When cubic ScS(100) on a cubic Cu(110) substrate, coincidence cell 2 is calculated with r²SCAN+rVV10, the work per unit area to separate the interface into two free surfaces is 1.91 J/m2, the closest atomic contact across the interface is 2.31 Å and the contact potential is -1.74 eV.
We ran r²SCAN+rVV10 on GaV2Te4 (space group C2/m) and found that its elastic constant C46 is -0.3 GPa.
When Rb4Fe2O5 (space group C2/c) is calculated with r²SCAN+U, the elastic constant C46 is 4.3 GPa.
We ran r²SCAN on CaPtTeO6 (space group P312) (remark: signs depend on the cell's orientation) and found that its d14 coefficient is -1.4 pC/N and its d22 coefficient is -1.8 pC/N.
We ran r²SCAN on CsCl-type TiCo and found that its unscreened plasma frequency is 4.71 eV, its rms Fermi velocity ⟨v_F²⟩^(1/2) is 4.44 ×10⁵ m/s, its interconnect figure of merit ρλ is 10.1 ×10⁻¹⁶ Ω m² and its transport spin polarisation is 59 %.
When K2CuP (space group Cmcm) (calculated at 300 K) is calculated with r²SCAN+rVV10, the a-axis lattice thermal conductivity of a single 100 nm grain is 1.6 W m-1 K-1, the intragrain lattice thermal conductivity along b for a grain size of 100 nm is 1.5 W m-1 K-1 and the phonon thermal conductivity in the c direction inside one 100 nm grain is 2.0 W m-1 K-1.
We ran PET-MAD-S 1.6 (machine-learned potential) on Pb3SnSe2Te2 (space group R3m) and found that its elastic stiffness c44 is 35.32 GPa, its Poisson's ratio (Voigt–Reuss–Hill average) is 0.285, its polycrystalline longitudinal sound velocity is 3.075 km/s, its isotropic aggregate VS is 1.687 km/s and its elastic Debye temperature θD is 176.8 K.
When FeNi5Pt (space group Imm2) is calculated with EAM (force field), the volume is 11.3 A^3/atom.
When K2PtH4 (space group P42/mnm) is calculated with r²SCAN shifted to the HSE06 gap, the zero-frequency electronic refractive index is 1.75, the high-frequency dielectric constant ε∞ is 3.06, the real part of the complex refractive index at 589 nm is 1.80, the long-wavelength refractive-index anisotropy is 0.010, the optical anisotropy Δn (589 nm) is 0.001 and the νd is 20.
When Y4PtAu3 (space group Pmm2) is calculated with r²SCAN, the modulus of rigidity (G) is 25.2 GPa, the Young's modulus (Y) is 69.3 GPa, the transverse contraction ratio is 0.38, the density is 10.1 g/cm^3, the hydrostatic bulk modulus is 93.0 GPa and the AU is 1.8.
We ran r²SCAN+rVV10 on C8H22MnSi2 (space group P-1) and found that its electron effective mass along a is 1.8 m_e.
When CdI2-type SiS2 (calculated at 300 K) is calculated with r²SCAN+rVV10, the median group velocity of heat-carrying phonons along the direction of highest thermal conductivity is 3.9 km/s and the median τph (heat carriers, highest-κ direction) is 5.4 ps.